Computed values

a-Ga<sub>16</sub>Ge<sub>45</sub>Se<sub>39</sub> was studied in r2SCAN+rVV10 (remark: a learned potential made the glass), where its harmonic phonon specific heat at 500 K equals 0.327 J/(g K) and its harmonic phonon specific heat at 600 K equals 0.329 J/(g K).
Within r2SCAN+rVV10, a-Sn<sub>0.75</sub>Zn<sub>0.14</sub>In<sub>0.11</sub>O<sub>1.805</sub> (remark: a learned potential made the glass) is found to have a harmonic phonon specific heat at 500 K of 0.448 J/(g K) and a harmonic phonon specific heat at 600 K of 0.463 J/(g K).